DFT results

monoclinic Se2Si (space group P2_1/c) | PBE0 | calculated band gap Eg 4.19 eV; vs lab value: Se2Si (phase not stated): band gap = 2.4 eV